BaSiO3 (P212121)
functional: DFT (r2SCAN)
hole Fröhlich polaron binding energy: 677 meV
large-polaron binding energy for electrons: 141 meV

Sr(SCN)₂ (strontium thiocyanate) (C2/c, No. 15)
functional: DFT (r2SCAN)
hole Fröhlich polaron binding energy: 142 meV
large-polaron binding energy for electrons: 136 meV

Sn3GeTe4 (R3m)
functional: DFT (r2SCAN)
hole Fröhlich polaron binding energy: 3 meV
large-polaron binding energy for electrons: 4 meV

Sc2O2BrCl (Pmm2)
functional: DFT (r2SCAN)
hole Fröhlich polaron binding energy: 225 meV
large-polaron binding energy for electrons: 226 meV